Computed values

Co1 Ge2 Ir1 (Pmc21) by DFT-HSE06 -> cell volume (Z = 2) 110.1 Å³
Hf5 N6 Sn2 Ti2 (P-3m1) by DFT-r2SCAN -> volume of the conventional unit cell (15 atoms) 199.9 Å³
Pb1 Si14 Sn1 (P-42m) by GFN1-xTB (tight binding) -> volume of the conventional unit cell (Z = 1) 375.8 Å³, volume per atom 23.49 Å³
Cu1 In3 Pd2 Y3 (P-6) by DFT-PBEsol -> unit-cell volume 188.1 Å³, number of formula units Z 1
P1 Y1 (Fm-3m) by DFT-PBEsol -> conventional cell volume 175.9 Å³, number of formula units Z 4
Mo1 N2 W1 (P3m1) by DFT-PBE -> cell volume V 47.54 Å³, number of formula units Z 1
Al2NP (Pmma) by BEEF-vdW -> conventional cell volume (8 atoms) 117.1 Å³, volume per atom 14.64 Å³
NaCaHO (Cm) by r²SCAN+rVV10 -> cell volume (160 atoms) 2181 Å³, volume per atom 13.63 Å³
Al1 B3 P4 (Imm2) by PBE+D3(BJ) -> unit-cell volume 271.4 Å³, number of formula units Z 2
Pt1 S4 Se2 Sn1 Zr1 (Cm) by SCAN+rVV10 -> volume of the unit cell 420.7 Å³, number of atoms in the cell 18
Al2 O6 Sr1 Ti1 (P4/mmm) by DFT-PBE -> conventional cell volume 101.7 Å³, number of formula units Z 1, volume per atom 10.17 Å³
Y2In3AlN6 (Cm) by DFT-PBEsol -> unit cell volume 302.5 Å³, number of atoms in the cell 24
Ba1 Mn1 O3 (P63mc) by vdW-DF2 -> unit cell volume (10 atoms) 145.7 Å³
TaRe3S5Te3 (P3m1) by rev-vdW-DF2 -> unit cell volume 242.6 Å³, number of formula units Z 1
Al1 Hf1 N1 Sc2 (P4/mmm) by DFT (LDA) -> cell volume 80.55 Å³, number of atoms in the cell 5
Cu2 Ga1 O4 Sc1 (P-3m1) by DFT-r2SCAN -> unit cell volume 94.48 Å³, number of atoms in the cell 8, volume per atom 11.81 Å³
La5 Pt1 Zn4 (P4/mmm) by DFT-r2SCAN -> cell volume (Z = 1) 260.7 Å³
Nb4 Se26 W9 (P-62c) by r²SCAN+rVV10 -> volume of the unit cell (Z = 2) 1696 Å³, volume per atom 21.75 Å³
orthorhombic-I ZrO2 by r²SCAN0 -> unit-cell volume (Z = 8) 266.9 Å³, volume per atom 11.12 Å³
Nb1 O3 Rb1 (P4mm) by r²SCANh -> cell volume (Z = 1) 80.60 Å³
ZrAuCuIn (F-43m) by rev-vdW-DF2 -> cell volume V 291.4 Å³, number of formula units Z 4
B5 Ga1 N6 (P-62m) by vdW-DF3-opt2 -> unit cell volume 115.2 Å³, number of formula units Z 1, volume per atom 9.604 Å³
In1 O7 Sb1 Sr3 (I4mm) by DFT-HSE06 -> volume of the conventional unit cell (Z = 2) 349.4 Å³
InGa4PAs4 (R3m) by DFT-PBEsol -> unit cell volume (hexagonal axes) 695.7 Å³, number of atoms in the cell 30